Computed values

| Crystal | Space group | Theory | Result |
|---|---|---|---|
| Sc4Te3Se | Cmmm | PET-MAD-S 1.6 (machine-learned potential) | unit cell volume (16 atoms) 385.8 Å³ |
| La$_2$ScAlO$_6$ | R$\bar{3}$ | SevenNet-l3i5 (machine-learned potential) | unit cell volume (hexagonal axes) 370.2 Å³; number of atoms in the cell 30 |
| ReB2-type ruthenium diboride | - | r2SCAN+SOC | unit cell volume (6 atoms) 53.20 Å³ |
| BaMg$_2$Bi$_2$ | I4/mmm | DFT (PBEsol) | unit cell volume (10 atoms) 314.7 Å³ |
| CaTi5Ag | P1 | r2SCAN meta-GGA | unit cell volume 412.4 Å³; number of atoms in the cell 21 |
| SrZn$_2$Ge$_2$ | I4/mmm | SevenNet-l3i5 (machine-learned potential) | unit cell volume (10 atoms) 211.0 Å³ |
| CaZrSb$_2$ | R3m | r2SCAN meta-GGA | unit cell volume (hexagonal axes) 344.8 Å³; number of atoms in the cell 12; volume per atom 28.73 Å³ |
| Ta$_2$RuRh | Fm$\bar{3}$m | SCAN | unit cell volume (Z = 4) 248.9 Å³ |
| ordered In$_{0.8}$Al$_{0.2}$As | I$\bar{4}$ | r2SCAN meta-GGA | unit cell volume 544.3 Å³; number of atoms in the cell 20; volume per atom 27.21 Å³ |
| VSi2P4 | R3m | r2SCAN meta-GGA | unit cell volume (hexagonal axes) 401.7 Å³; number of formula units Z 3; volume per atom 19.13 Å³ |
| Ga$_3$Al$_2$BN$_6$ | P3m1 | DFT (PBE) | unit cell volume 125.5 Å³; number of formula units Z 1; volume per atom 10.46 Å³ |
| VCr$_2$ | Fd$\bar{3}$m | MS2 | unit cell volume 296.2 Å³; number of atoms in the cell 24; volume per atom 12.34 Å³ |
| LiIrSe2 | R-3m | r2SCAN+D3(BJ) | unit cell volume (hexagonal axes) 217.1 Å³; number of formula units Z 3 |
| SrGaH$_5$ | F$\bar{4}$3m | DFT (PBEsol) | unit cell volume (28 atoms) 285.0 Å³ |
| tetragonal WSi2 | I4/mmm | DFT (PBEsol) | unit cell volume (Z = 2) 80.22 Å³; volume per atom 13.37 Å³ |
| Ta7W | Im-3m | r2SCAN+rVV10 | unit cell volume 280.3 Å³; number of atoms in the cell 16 |
| HfSnS$_2$Se$_2$ | Pm | vdW-DF | unit cell volume (6 atoms) 165.3 Å³ |
| InGa$_2$AlP$_4$ | P3m1 | r2SCAN meta-GGA | unit cell volume (8 atoms) 173.2 Å³; volume per atom 21.65 Å³ |
| CoWF$_6$ | R$\bar{3}$ | DFT (PBEsol) | unit cell volume (hexagonal axes) 322.1 Å³; number of atoms in the cell 24 |
| K$_2$SiAs$_2$ | Ibam | DFT (PBE) | unit cell volume (20 atoms) 609.6 Å³; volume per atom 30.48 Å³ |
| C$_2$O | Cmcm | r2SCAN+D4 | unit cell volume (Z = 4) 83.04 Å³ |
| C12H26Cl2N2O2 | P-1 | r2SCAN+rVV10 | unit cell volume 355.5 Å³; number of atoms in the cell 44 |
| silicon dioxide | Fddd | DFT (PBE) | unit cell volume (Z = 16) 675.3 Å³ |
| VRu3Te6 | R-3 | HSE06 hybrid DFT | unit cell volume (hexagonal axes) 658.4 Å³; number of atoms in the cell 30; volume per atom 21.95 Å³ |